First-principles data

| crystal | space group | system | method | remark | result |
|---|---|---|---|---|---|
| TaRhPt2 | No. 38 | - | DFT-r2SCAN | - | absorption cross section per unit volume of a small sphere in water from 400 to 700 nm 6.9 μm²/μm³; absorption cross section per unit volume of a small sphere in water from 700 to 1350 nm 2.6 μm²/μm³ |
| Sr3Al3Ge2 | No. 63 | - | DFT-r2SCAN | - | shortest Al–Al distance 2.50 Å; minimum Al–Ge interatomic distance 2.53 Å; minimum Sr–Al interatomic distance 3.25 Å; minimum Sr–Ge interatomic distance 3.28 Å |
| Y2AgSn | No. 38 | - | DFT-r2SCAN | - | theoretical Eg^SOC 0.00 eV |
| Zr2AlIn | No. 47 | - | DFT-r2SCAN | - | λep 0.443; electronic mean free path ℓ at room temperature 6.361 nm |
| TiNiAgAl | F-43m | - | DFT-PBEsol | - | B0 145 GPa |
| Sb5BP6 | C2/m | - | AM05 | - | mean atomic volume 21.3 Å^3/atom |
| BaPbLu4O8 | No. 38 | under biaxial strain of -1.5% in the (001) plane | DFT-r2SCAN | - | lowest zone-center optical phonon frequency (negative if imaginary) 19.94 1/cm; relative permittivity εr (electronic contribution, averaged over directions) 4.570; polarization-averaged long-wavelength refractive index 2.138 |
| Pt(111) on CaCO3(10−14) (calcite structure) | - | - | r2SCAN+rVV10 | - | interface distance d_int 2.34 Å |
| TiMnCo | No. 74 | - | r2SCAN with spin–orbit coupling | - | net spin magnetization 0.88 T |
| Mg2InSbTe2 | No. 31 | - | G0W0@r2SCAN, with spin-orbit coupling where it matters, averaged at 300 K, over all directions | - | direction-averaged hole mass from G0W0 0.31 m0 |
| AgC3O4N | Pbca | - | r2SCAN shifted to the HSE06 gap | - | refractive index along the a axis at 589 nm 1.83; refractive index n along [010] at λ = 589 nm 2.49; refractive index n in the crystallographic c direction at λ = 589 nm 2.47 |
| Sr2NiAu3Zn4 | No. 38 | - | DFT-HSE06 | - | mean atomic volume 20.9 Å^3/atom |
| Sc2SbSe | No. 187 | - | DFT-r2SCAN | - | shear modulus of elasticity 46.7 GPa; Young's modulus 116 GPa; Poisson coefficient 0.24; ρ_calc 5.15 g/cc; bulk modulus of elasticity 73.8 GPa; elastic anisotropy index Aᵁ 0.35 |
| YFe5 | No. 216 | - | DFT-r2SCAN | - | mean Bader effective charge QB of Y 1.50 e; mean Bader effective charge QB of Fe -0.30 e |
| Cs2CrTiS4 | No. 70 | - | r2SCAN+rVV10 | - | energy above the convex hull 58 meV/atom; E_coh 4.24 eV atom⁻¹; ρ_calc 3.33 g/cc |
| ZrPdZn | No. 63 | - | DFT-r2SCAN | - | B0 142 GPa |
| Hf2CuC | No. 194 | - | DFT-r2SCAN | - | B0 153 GPa |
| CuZnSnO4 | Imma | - | DFT-r2SCAN | - | energy above the convex hull 40 meV/atom; E_coh 4.30 eV atom⁻¹; ρ_calc 6.40 g/cc; E_form (SOC) -1.445 eV atom⁻¹ |
| Sr5In2Bi | No. 140 | - | DFT-r2SCAN | - | heat of formation -0.65 eV atom⁻¹ |
| La4SnSb | No. 15 | - | DFT-r2SCAN | - | mean Bader effective charge QB of La 0.82 e; mean Bader effective charge QB of Sn -1.50 e; mean Bader effective charge QB of Sb -1.79 e |
| Ni5B3 | No. 140 | - | DFT-r2SCAN | - | vF (rms) 2.94 10⁵ m/s; a-axis plasma energy ħω_p 3.79 eV; intraband plasma frequency for b-axis polarisation 3.79 eV; intraband plasma frequency for c-axis polarisation 2.80 eV |
| MgZrNi2 | No. 123 | P4/mmm-ordered, unlike-pair fraction 33% | PBEsol+DMFT | - | largest lasting magnetic moment of any d shell in the paramagnetic regime 0.068 μB; max. instantaneous d moment 0.986 μB; quasiparticle mass enhancement 1.203 |
| CoAl(110) on Ta2Si(101) (CuAl2 structure) | - | - | r2SCAN+rVV10 | - | ideal work of separation 3.74 J m⁻²; work of adhesion (capped at twice the metal surface energy) 3.74 J m⁻²; equilibrium wetting angle θeq 67 degrees; interface distance d_int 2.04 Å |
| VO2(IO3) | Cc | - | r2SCAN+rVV10 | - | heat of formation -1.36 eV atom⁻¹ |
| Ti6MnRu5 | No. 71 | - | DFT-r2SCAN | - | mean atomic volume 14.2 Å^3/atom |
| film of W(110) on LiTaO3(10−10) | - | - | r2SCAN+rVV10 with HSE06 band edges | - | n-type Schottky barrier height 1.02 eV |
| ZrRh2Zn | No. 123 | - | DFT-r2SCAN | - | electronic density of states at the Fermi level N(EF) 0.15 per eV per atom |
| Y2Ge3N4 | No. 44 | - | DFT-r2SCAN | - | ρ_calc 5.77 g/cc; E_coh 4.93 eV atom⁻¹; density of states at the Fermi energy 0.235 per eV per atom |
| ZrRhSb | F-43m | O on Sb's site, in the growth that favours it most | r2SCAN with HSE06 band edges | further charges may be stable | formation energy at the VBM for charge state +1 5.70 eV; formation energy at the VBM for charge state 0 5.42 eV; formation energy at the VBM for charge state -1 6.14 eV; formation energy at the VBM for charge state -2 7.08 eV; formation energy at the VBM for charge state -3 8.27 eV |
| ZrRh3B | No. 221 | - | r2SCAN+rVV10 | - | magnetization M 0.00 Bohr magnetons per atom |
| C7H7Br2N | P21/c | - | r2SCAN with spin–orbit coupling | - | r2SCAN+SOC band gap 3.56 eV |
| Mg2NiRuSb2 | No. 72 | - | DFT-r2SCAN | - | mean atomic volume 18.9 Å^3/atom |